First-principles data

| compound | space group | functional | result |
|---|---|---|---|
| CrV$_{2}$Te$_{6}$ | C2/m | r2SCAN+rVV10 | Fermi-level density of states g(E$_{F}$) in the presence of SOC 0.42 per eV per atom |
| BaAuGa$_{2}$ | Cmcm | DFT (r2SCAN) | Fermi-level density of states g(E$_{F}$) in the presence of SOC 0.40 per eV per atom |
| Ba$_{6}$PdAu$_{2}$ | Pnnm | DFT (r2SCAN) | Fermi-level density of states g(E$_{F}$) in the presence of SOC 0.63 per eV per atom |
| CaMgAu$_{2}$Zn | I$\bar{4}$m2 | DFT (r2SCAN) | Fermi-level density of states g(E$_{F}$) in the presence of SOC 0.41 per eV per atom |
| Ra$_{2}$CaPtO$_{6}$ | Fm$\bar{3}$m | DFT (r2SCAN) | Fermi-level density of states g(E$_{F}$) in the presence of SOC 0.25 per eV per atom |
| SrIr | R$\bar{3}$m | r2SCAN+rVV10 | Fermi-level density of states g(E$_{F}$) in the presence of SOC 0.77 per eV per atom |
| ScIrZnGa | F$\bar{4}$3m | DFT (r2SCAN) | Fermi-level density of states g(E$_{F}$) in the presence of SOC 0.30 per eV per atom |
| CaPdTe | P6$_{3}$mc | DFT (r2SCAN) | Fermi-level density of states g(E$_{F}$) in the presence of SOC 0.004 per eV per atom |
| La$_{2}$ScPt$_{4}$Si$_{3}$ | P$\bar{4}$m2 | DFT (r2SCAN) | Fermi-level density of states g(E$_{F}$) in the presence of SOC 0.65 per eV per atom; atomisation energy per atom including spin-orbit effects 5.80 eV atom⁻¹ |
| MnRuRhSb | F$\bar{4}$3m | DFT (r2SCAN) | Fermi-level density of states g(E$_{F}$) in the presence of SOC 0.36 per eV per atom |
| Mn$_{2}$RhIr$_{6}$ | C2/m | DFT (r2SCAN) | Fermi-level density of states g(E$_{F}$) in the presence of SOC 0.88 per eV per atom; atomisation energy per atom including spin-orbit effects 5.77 eV atom⁻¹ |
| Mg16WAl12 | R3m | DFT (r2SCAN) | Fermi-level density of states g(E$_{F}$) in the presence of SOC 0.36 per eV per atom; atomisation energy per atom including spin-orbit effects 2.65 eV atom⁻¹ |